DFT results

Compound  Space group  Method  Unit-cell volume (hexagonal axes, Z = 6) [Å³]
Sc2Hf5O13  R3  r2SCAN meta-GGA  1356